Calculations on RbBaNbO4 (space group P-3m1) with DFT-PBE yield a volume of the conventional unit cell (Z = 2) of 285.3 Å³.

Calculations on Ga3NAs2 (space group Imm2) with SevenNet-0 (machine-learned potential) yield a volume of the conventional unit cell (Z = 2) of 233.1 Å³.

Calculations on orthorhombic AgAuCa (space group No. 44) with DFT-r2SCAN yield a volume of the conventional unit cell of 271.1 Å³, a number of formula units Z of 4 and a volume per atom of 22.59 Å³.

Calculations on RuNi (space group P4/mmm) with PW91 yield a volume of the conventional unit cell (Z = 1) of 24.78 Å³.